Q: What does r2SCAN+rVV10 give for C₁₄H₁₄O₂S₂ (#15)?
A: The E_form is -0.12 eV atom⁻¹.

Q: What does r²SCAN give for the Nb-Fe-Pt compound NbFe₄Pt (#216)?
A: The E_form is -0.19 eV atom⁻¹.

Q: What does r²SCAN give for CaLa₂GeN (#123)?
A: The E_form is -1.04 eV atom⁻¹.

Q: What does rVV10 give for MgAgAs-type hafnium nickel tin?
A: The E_form is -0.57 eV atom⁻¹.